First-principles data

crystal  space group  functional  net magnetic moment μ [μB/atom]
NaCu2TeCl8  P-1  r2SCAN+rVV10  0.1
AgCdAlTe3  Cc  DFT-r2SCAN  0.0